Calculated properties

Compound; Space group; Case; Method; Remark; Result; measured
PrMnGe; P4/nmm; -; r2SCAN; -; "Im ε_inter at ħω = 3 eV 14; Im ε_inter at ħω = 5 eV 12"; -
ZnIr₂RuMg₂Y₃; Amm2, #38; -; r2SCAN; -; maximum ρλ over the transport axes 35.5 ×10⁻¹⁶ Ω m²; -
Li₅BS₄; Pmmn, #59; -; r2SCAN; -; "minimum boron–sulfur bond distance d_min 1.97 angstrom; minimum lithium–sulfur bond distance d_min 2.41 angstrom"; -
Sr5Cu3; Fmmm; Au substituting for Cu (site 3 of 3), 1 in 12; PBEsol; -; density of states within about 0.4 eV of the Fermi energy 0.678 states/eV per atom; -
TiCaSb₂; R3̄m, #166; -; r2SCAN+rVV10; -; "shear modulus 32.4 GPa; Young's modulus of elasticity 82.6 GPa; Poisson ratio (ν) 0.28; crystallographic density D_x 5.30 g/cm³; incompressibility K 61.3 GPa; A_U 2.0"; -
RuPrBa₂O₆; C2/m, #12; -; r2SCAN and HSE06; -; total (electronic + ionic) dielectric constant 27.4; -
Nb₅S₄; I4/m, #87; -; r2SCAN; -; "superconducting gap Δ 1.1 meV; relative width of the superconducting gap distribution 71 %; London penetration depth λ_L 86 nm; superconducting coherence length 40 nm; electronic specific heat coefficient γ including electron-phonon enhancement 18 mJ/(K² mol of formula units); sum of the spin-up and spin-down DOS at the Fermi energy 0.49 per eV per atom"; -
ZnHg₄S₃Se₂; R3m, #160; lattice fixed to that of Cd₄ZnS₃Se₂; r2SCAN+SOC; -; calculated band gap E_g 0.00 eV; -
CaTeF6; C2/m; -; r2SCAN; -; median optical transition energy 9.337 eV; -
A15 Cr₃Si(110) on mullite-type Bi₂Al₄O₉(010); -; -; r2SCAN+rVV10; this method failed a lab check: work of separation; work of separation W_sep 2.32 J m⁻²; -
Nb₅C₄(001) surface; I4/m, #87; -; r2SCAN; -; adsorption energy of intact NH₃ (r²SCAN) -0.98 eV; -
ScZr2N3; P4/nmm; spin-orbit: if heavy; phonons alone in r2SCAN, at 300 K; -; "r2SCAN electron-phonon resistivity at room temperature, SOC-corrected where applicable 17.26 μΩ cm; electron mean free path λ at room temperature (r2SCAN, with any SOC correction) 6.3 nm"; -
BiAsN; Cm, #8; -; r2SCAN shifted to the HSE06 gap + SOC; -; "refractive index n for 589 nm light polarised normal to (001) 3.04; refractive index n along [010] at λ = 589 nm 4.25; refractive index n_a at 589 nm 4.28"; -
Cu₃PdHf₂; P4mm, #99; -; r2SCAN; -; net magnetic moment μ 0.03 Bohr magnetons per atom; -
hexagonal GaN(112̄0) on cubic C(110), lattice match 2; -; -; r2SCAN+rVV10; -; shortest interatomic distance across the interface 1.46 angstrom; -
Cd₃MgS₂TeSe; Pm, #6; -; HSE06; -; calculated min. direct gap 1.552 eV; -
ordered Sc₀.₅In₀.₅N; Cmmm, #65; 1/1 superlattice; HSE06; -; "crystallographic density D_x 5.004 g/cm³; average distance from each atom to its closest neighbor 2.106 angstrom; a 8.358 angstrom; unit cell dimension b 8.410 angstrom; c 3.546 angstrom; average bond length from In to its 4 closest atoms 2.165 angstrom"; -
HfY; P6̄m2, #187; -; r2SCAN; -; "plasma energy 3.43 eV; square root of the mean-square Fermi velocity 2.96 ×10⁵ m/s; electrical resistivity times electron MFP 13.5 ×10⁻¹⁶ Ω m²; minimum unscreened plasma frequency 3.38 eV; largest principal value of ω_p 3.46 eV; product of bulk resistivity and mean free path (ρ_0λ) along the optimal axis 12.5 ×10⁻¹⁶ Ω m²"; -
NH6PO4; I-42d; -; r2SCAN+rVV10; -; "crystallographic density D_x 1.89 g/cm³; formation energy ΔE_cp relative to the most competing phases 5 meV/atom; cohesion energy 4.10 eV atom⁻¹"; density = 1.8 g/cm³ (ADP, single crystal)
SnMnSb₂O₈; Cmmm, #65; -; r2SCAN; -; density of states at the Fermi level with spin-orbit coupling 0.13 per eV per atom; -
CuPd₃Sr₂Ge₄; P4̄m2, #115; -; r2SCAN; -; "PDOS(E_F) of strontium 4d orbitals per eV per atom of Sr 0.45; PDOS(E_F) of palladium 4d orbitals per eV per atom of Pd 0.37; PDOS(E_F) of copper 3d orbitals per eV per atom of Cu 0.15; PDOS(E_F) of germanium 4s orbitals per eV per atom of Ge 0.051; PDOS(E_F) of germanium 4p orbitals per eV per atom of Ge 0.53"; -
Al₃Y₂; Cmce, #64; -; r2SCAN; -; "R at λ = 450 nm 50 %; R at λ = 550 nm 50 %; R at λ = 633 nm 55 %; R at λ = 650 nm 56 %"; -
Ga₀.₇Y₀.₃O₁.₅ on a GaAs substrate; -; -; r2SCAN with hybrid band edges; "a learned potential made the glass; this method failed its lab check"; "ΔE_c (Ga₀.₇Y₀.₃O₁.₅ minus GaAs) 0.783 eV; ΔE_v (barrier for holes from GaAs into Ga₀.₇Y₀.₃O₁.₅) 3.196 eV"; -
C₁₉H₁₃N; C2/c, #15; -; HSE06; -; calculated band gap E_g 2.59 eV; -